First-principles data

[r2SCAN] melt-quenched amorphous Ti0.76Nb0.15Ta0.09O2.12 (remark: a learned potential made the glass): static k value = 30.4
[r2SCAN] melt-quenched amorphous Nb0.58Ti0.32Zr0.1O2.29 (remark: a learned potential made the glass): static k value = 25.342
[r2SCAN] amorphous Sn50In30Ge20 oxide (remark: a learned potential made the glass): static k value = 14.347
[r2SCAN+rVV10] melt-quenched amorphous Ge0.21Te0.35S0.44 (remark: a learned potential made the glass; the alloy has partly unmixed): ε_static = 11.5
[r2SCAN] amorphous Al75Si25 oxide (remark: a learned potential made the glass): static k value = 7.87
[r2SCAN] amorphous Si67Ti15Al10P8 oxide (remark: a learned potential made the glass): static k value = 5.321
[r2SCAN] amorphous Si68Sr32 oxynitride with 68% N (remark: a learned potential made the glass): static k value = 9.92
[r2SCAN] amorphous Sc28Al25Hf25Sr22 oxynitride with 25% N (remark: a learned potential made the glass): static k value = 16.494